DFT results

DFT-HSE06 gives chalcopyrite MgGeP₂ a lattice thermal conductivity in its best direction at 300 K by the Boltzmann equation in HSE06 of 26.38 W/(m K).